vdW-DF-cx gives MoSi2-type Au2Al a unit cell volume of 98.86 Å³ and a number of atoms in the cell of 6.
PBE gives trigonal SrGe2 in P-3m1, #164 a unit cell volume (3 atoms) of 77.89 Å³.
PET-OMAD-S (machine-learned potential) gives Ge3SeTe2 in P3m1 a unit cell volume of 148.2 Å³, a number of atoms in the cell of 6 and a volume per atom of 24.71 Å³.
optB88-vdW predicts that tetragonal Rb2CdGeSe4 in I-42m, #121 has a unit cell volume of 474.5 Å³ and a number of atoms in the cell of 16.